CuK4RbSb2 (R-3m) by r²SCAN+D4 => unit cell volume (hexagonal axes) 863.2 Å³, number of atoms in the cell 24
Br5ClNa6 (C2/m) by r²SCAN+rVV10 => cell volume 599.0 Å³, number of formula units Z 2
CN2Nb3 (Amm2) by DFT-PBEsol => conventional cell volume (Z = 2) 137.9 Å³
In2GaAl2P5 (I-4m2) by DFT (LDA) => cell volume 435.6 Å³, number of formula units Z 2